- BeIBr (space group #65), temperature: 300, carriers: holes, doping: 19: phonons at Γ and the response to a field (r²SCAN+rVV10) static permittivity, as AMSET was given it 4.1, polar phonon's effective energy 62 meV